- diamond-cubic carbon, interstitial Be (Be(i)) diffusion, q = +2: RPA+ on HSE06's orbitals migration barrier in all three dimensions 1.40 eV
- 4H-silicon carbide, interstitial Ga (Ga(i)) diffusion, q = +1: RPA+ on HSE06's orbitals (remark: this method missed its lab check) migration energy within the (0 0 1) plane 1.77 eV
- zincblende zinc sulfide, interstitial Li (Li(i)) diffusion, q = +1: r²SCAN (remark: this method missed its lab check) migration barrier in all three dimensions 0.59 eV
- α-quartz germanium dioxide, interstitial Al (Al(i)) diffusion, q = +1: r²SCAN (remark: this method missed its lab check) migration barrier in all three dimensions 2.60 eV